Task: estimate the PET-OMat-S+D3(BJ) (machine-learned potential) result for Hf2NiPtSi2 (No. 160).
Answer: K_0 176 GPa

Q: What does r2SCAN meta-GGA give for SSb4Y5 (No. 87)?
A: The shear elastic modulus is 43 GPa and the modulus of elasticity is 107 GPa.

Task: estimate the r²SCAN+U result for BiFeO6Pt (No. 163) (600 K).
Answer: median MFP of heat-carrying phonons 26 nm, median velocity of the phonons responsible for heat conduction 2.7 km/s and median relaxation time τ of the heat carriers 9.2 ps

Q: What does r²SCAN+SOC give for Fe6Ni5Pd (No. 65)?
A: The magnetic polarization J (spin only) is 1.79 T.

Q: What does CHGNet 0.3.0 (machine-learned potential) give for La2Sc3P4As (Imm2) (+0.8% biaxial strain in the (010) plane)?
A: The wavenumber of the lowest-lying optical phonon at the Brillouin zone centre (negative if imaginary) is 42.85 cm⁻¹.

Task: estimate the r2SCAN meta-GGA result for a CuLiTe3Zr(20-1) slab (No. 12).
Answer: surface energy per unit area 0.16 J/m²

Task: estimate the SevenNet-l3i5 (machine-learned potential) result for Au5Pt (No. 65) (biaxial ε_∥ = -1.2%, (100) plane).
Answer: wavenumber of the lowest-lying optical phonon at the Brillouin zone centre (negative if imaginary) 50.38 cm⁻¹

Q: What does HSE06 hybrid DFT give for the (110) surface of Pt3Sb2 (Ibam) (16.7 Å film) (remark: doubtful: it includes the strain energy of another functional's geometry)?
A: The surface energy per unit area is 1.44 J/m².